Simulation summary

crystal	symmetry	theory	electronic DOS at the Fermi energy [per eV per atom]
W5MnIr6	Immm	r2SCAN meta-GGA	0.42